Simulation summary

Task: estimate the r2SCAN meta-GGA result for the (311) surface of PdGeF$_{6}$ in No. 225.
Answer: surface energy 0.45 J/m^2

Q: What does r2SCAN meta-GGA give for Mn$_{3}$NiIr$_{4}$ in No. 47?
A: The abs. cross section per particle volume (small sphere in water, 400–700 nm) is 7.3 μm²/μm³ and the abs. cross section per particle volume (small sphere in water, 700–1350 nm) is 3.5 μm²/μm³.

Task: estimate the r2SCAN meta-GGA result for RuCo2Ni2Si10 in R3m (-3.6% biaxial strain in the (0001) plane, other dimensions held).
Answer: density of states within about 0.4 eV of the Fermi energy 0.223 states/eV per atom, strain-induced change in total energy 51.19 meV atom⁻¹ and mean in-plane stress (negative in compression) -19.02 GPa

Q: What does r2SCAN meta-GGA give for Pd$_{5}$AuSn$_{4}$ in No. 71?
A: The Pd-4d N(E$_{F}$) per eV per Pd atom is 0.21, the Au-5d N(E$_{F}$) per eV per Au atom is 0.092, the Sn-5s N(E$_{F}$) per eV per Sn atom is 0.11 and the Sn-5p N(E$_{F}$) per eV per Sn atom is 0.40.

Task: estimate the r2SCAN+rVV10 result for TiV$_{2}$S$_{7}$ in No. 11.
Answer: formation enthalpy -1.08 eV atom⁻¹

Task: estimate the r2SCAN+rVV10 result for the (311) surface of rock-salt GaTe.
Answer: surface energy 0.51 J/m^2

Task: estimate the r2SCAN meta-GGA result for Ti2FeGe2 in P4/mbm.
Answer: NN Ge–Ge separation 2.45 Å, first-neighbor distance r(Fe–Ge) 2.49 Å and first-neighbor distance r(Ti–Ge) 2.54 Å

Q: What does r2SCAN meta-GGA give for SrAg$_{6}$In$_{4}$ in No. 174?
A: The abs. cross section per particle volume (small sphere in water, 400–700 nm) is 21 μm²/μm³ and the abs. cross section per particle volume (small sphere in water, 700–1350 nm) is 2.6 μm²/μm³.

Task: estimate the r2SCAN+U result for ZnNi$_{2}$O$_{4}$ in No. 88.
Answer: electron density-of-states effective mass 1.8 m₀, effective density of states in the conduction band at 300 K 6e+19 cm^-3, energy of the next same-spin conduction band above the lowest conduction band 0.01 eV, energy of the opposite-spin conduction band minimum above the CBM 1.53 eV, effective mass of holes 1.8 m₀ and hole DOS effective mass 1.8 m₀

Q: What does r2SCAN meta-GGA give for Ru2AlSn in Fm-3m?
A: The calculated E$_{g}$ is 0.00 eV.

Task: estimate the HSE06 hybrid DFT result for an Al$_\text{Hf}$-Y$_\text{Zr}$ pair in ordered Hf$_{0.5}$Zr$_{0.5}$O$_{2}$ in No. 7 (an ordered alloy).
Answer: association energy (Al$_\text{Hf}$′ + Y$_\text{Zr}$′ → (Al$_\text{Hf}$-Y$_\text{Zr}$)′′, positive means attraction) -0.02 eV

Q: What does r2SCAN+rVV10 give for NbIr$_{3}$ (110)/Gd$_{2}$O$_{3}$ (110) (remark: this method failed a lab check: work of separation)?
A: The interface separation energy is 2.63 J/m^2.